{"formula": "scheelite-type ZrSiO4(112) slab", "xc": "r2SCAN+rVV10", "specific surface energy [J/m^2]": 1.70}